Simulation summary

HSE predicts that ZnPd2Ag (Fm-3m) (relaxed from I4/mmm) has an E_f of -0.44 eV atom⁻¹.
r²SCAN gives PdLa2SiO6 (P-1) an E_f of -2.92 eV atom⁻¹.
r²SCAN gives PdNi3Co2 (R-3m) an E_f of 0.04 eV atom⁻¹.
DFT-LDA gives Ba2PbS3 (P-3m1) (remark: doubtful: it includes the strain energy of another functional's geometry) an E_f of -1.65 eV atom⁻¹.